r2SCAN+U run on O3 Pb1 V1 (#11) finished: magnetic moment = 0.00 μB per formula unit
hybrid DFT (HSE06) run on Co1 Fe1 Mn2 (#44) (remark: another spin order may be lower) finished: magnetic moment = 11.54 μB per formula unit